rhombohedral tin disulfide in R-3m was studied in r²SCAN+rVV10, where its rms vibrational amplitude of tin along a single axis at T = 298 K equals 0.106 Å and its rms vibrational amplitude of sulfur along a single axis at T = 298 K equals 0.105 Å. Within DFT-r2SCAN, orthorhombic dicobalt nitride in Pnnm is found to have an rms vibrational amplitude of cobalt along a single axis at T = 298 K of 0.075 Å and an rms vibrational amplitude of nitrogen along a single axis at T = 298 K of 0.072 Å. Ca4SbAsO in I4mm was studied in DFT-r2SCAN, where its rms vibrational amplitude of calcium along a single axis at T = 298 K equals 0.103 Å, its rms vibrational amplitude of antimony along a single axis at T = 298 K equals 0.088 Å, its rms vibrational amplitude of arsenic along a single axis at T = 298 K equals 0.093 Å and its rms vibrational amplitude of oxygen along a single axis at T = 298 K equals 0.093 Å. Within DFT-r2SCAN, tetragonal strontium lanthanum gallate in I4mm is found to have an rms vibrational amplitude of strontium along a single axis at T = 298 K of 0.074 Å, an rms vibrational amplitude of lanthanum along a single axis at T = 298 K of 0.075 Å, an rms vibrational amplitude of gallium along a single axis at T = 298 K of 0.065 Å and an rms vibrational amplitude of oxygen along a single axis at T = 298 K of 0.093 Å.